DFT results

Ni$_2$La$_2$Ge$_2$C (space group #12); r2SCAN; elastic modulus c$_{46}$ 13.6 GPa